First-principles data

- Sc2InGaSe6 (R3): DFT (PBEsol) unit cell volume (hexagonal axes) 707.7 Å³, number of atoms in the cell 30